Calculated properties

Compound  Space group  Method  Volume of the conventional unit cell [Å³]  Number of atoms in the cell
VCrIr6  P4/mmm  HSE06 hybrid DFT  109.6  8